Calculated properties

According to DFT-r2SCAN, MgZnSe2 (R-3m) (-2% biaxial strain in the (0001) plane) has an elastic strain energy of 8.060 meV atom⁻¹ and an average in-plane stress (tensile positive) of -3.349 GPa. At the r2SCAN+rVV10 level, Bi2InCs2 (C2/m, no. 12) shows a bare Drude plasma energy of 0.93 eV, a minimum unscreened plasma energy over polarizations of 0.60 eV, a lowest plasmon energy ħω_pl of 8.85 eV, a solar absorptivity of the opaque material of 65 %, a T_lum (film thickness 10 nm) of 41 % and a spectral width of the hyperbolic regime of 0.00 eV.